First-principles data

Task: estimate the PBE result for LiScCuZn (F-43m).
Answer: enthalpy of formation -0.17 eV per atom